DFT results

triclinic Sr-Ca-Ni compound SrCa3Ni (P-1, no. 2) by r²SCAN+rVV10 → elastic constant C44 9.6 GPa, elastic constant C55 5.9 GPa, elastic constant C66 13.8 GPa, elastic constant C14 -2.8 GPa, elastic constant C15 2.1 GPa, elastic constant C16 3.8 GPa